DFT results

DFT (r2SCAN) run on Mg3Ag2Au in P-3m1 finished: interband ε2 (0.5 eV) = 33, interband ε2 (0.75 eV) = 15, interband ε2 (1 eV) = 20, interband ε2 (1.25 eV) = 16, interband ε2 (1.5 eV) = 17, interband ε2 (2 eV) = 20